DFT results

We ran r2SCAN+rVV10 on orthorhombic CaTiO₃(100)/cubic ScPdSb(110), lattice match 2 and found that its separation work is 1.51 J m-2, its d_min (film–substrate) is 1.93 Å and its interface dipole Δ is -0.325 eV. When tetragonal Pd₄Se(001)/pyrite-type PdAs₂(100) is calculated with r2SCAN+rVV10, the separation work is 2.67 J m-2, the d_min (film–substrate) is 2.38 Å and the junction contact potential is -0.364 eV. We ran r2SCAN+rVV10 on Pnma GeSe(100) on P21/m PbTi3O7(101) and found that its separation work is 0.40 J m-2, its d_min (film–substrate) is 1.98 Å and its interface dipole Δ is 0.36 eV. We ran r2SCAN+rVV10 on cubic Si(110)/trigonal SrSb₂O₆(112̄0), lattice match 2 and found that its separation work is 2.75 J m-2, its d_min (film–substrate) is 1.67 Å and its interface dipole Δ is 0.503 eV. We ran r2SCAN+rVV10 on Cc BiScO3(010) on Ia-3 La2O3(110) and found that its separation work is 1.50 J m-2 and its d_min (film–substrate) is 2.03 Å. We ran r2SCAN+rVV10 on Pm-3m CuAu3(100) on P42/nmc ZrO2(001) (remark: this method failed a lab check: work of separation) and found that its separation work is 0.92 J m-2. We ran r2SCAN+rVV10 on cubic TiN(100)/hexagonal Dy(0001) and found that its separation work is 2.57 J m-2, its d_min (film–substrate) is 2.35 Å and its junction contact potential is -0.444 eV. When Fd-3m Pd13Te3(100) on P4/nmm NaMgAs(001) is calculated with r2SCAN+rVV10 (remark: this method failed a lab check: work of separation), the separation work is 1.35 J m-2.